When tin at the antimony position in Sb₂Te₃ (space group C2/m) (most favourable growth environment for this defect, position 4i, (x, y, z) = (0.02, 0, 0.29)) is calculated with r2SCAN+rVV10 with HSE06 band edges (remark: further charges may be stable), the formation energy with Fermi level in mid gap is 0.57 eV.
When Co on As's site in SbAsTeSe2 (space group R3m) (in the growth that favours it most) is calculated with r2SCAN+rVV10 with HSE06 band edges, the formation energy with Fermi level in mid gap is 1.12 eV.
When an oxygen interstitial in delta′-SrSiO₃ (in the growth regime where the defect forms most readily) is calculated with r2SCAN with HSE06 band edges (remark: further charges may be stable), the formation energy with Fermi level in mid gap is 1.94 eV.
When fluorine at the oxygen position in HfAs₈O₁₈ (space group C2/c) (Wyckoff position 8f (0.2, 0.44, 0.56), at the chemical potential limit most favorable to the defect) is calculated with r2SCAN with HSE06 band edges, the formation energy with Fermi level in mid gap is 1.25 eV.
We ran r2SCAN+rVV10 with HSE06 band edges on Sn on As's site in BaAs2 (space group Pc) (site 2a at 0.9 0.35 0.71, in the growth that favours it most) and found that its formation energy with Fermi level in mid gap is 1.05 eV.
When nitrogen at the tellurium position in ZnHoCsTe₃ (space group Cmcm) (Wyckoff position 8f (0, 0.38, 0.56), at the chemical potential limit most favorable to the defect) is calculated with r2SCAN+rVV10 with HSE06 band edges (remark: further charges may be stable), the formation energy with Fermi level in mid gap is 1.41 eV.
When a lanthanum vacancy in CuLaSe₂ (space group P2₁/c) (in the growth regime where the defect forms most readily) is calculated with r2SCAN with HSE06 band edges, the formation energy with Fermi level in mid gap is 1.03 eV.
When La on Ca's site in CaZr(SO4)3 (space group R3c) (in the growth that favours it most) is calculated with r2SCAN with HSE06 band edges (remark: further charges may be stable), the formation energy with Fermi level in mid gap is 0.21 eV.
We ran r2SCAN with HSE06 band edges on a phosphorus interstitial in AlIn₃P₄ (space group P4̄3m) (in the growth regime where the defect forms most readily) and found that its formation energy with Fermi level in mid gap is 2.84 eV.
We ran r2SCAN with HSE06 band edges on F on O's site in hexagonal Y2O2S (space group P-3m1) (in the growth that favours it most) and found that its formation energy with Fermi level in mid gap is -1.04 eV.
We ran r2SCAN with HSE06 band edges on oxygen at the tellurium position in OsTe₂ (space group Pnnm) (in the growth regime where the defect forms most readily) (remark: further charges may be stable) and found that its formation energy with Fermi level in mid gap is 3.48 eV.
We ran r2SCAN+rVV10 with HSE06 band edges on holmium at the bismuth position in emplectite (CuBiS₂) (in the growth regime where the defect forms most readily) and found that its formation energy with Fermi level in mid gap is 0.93 eV.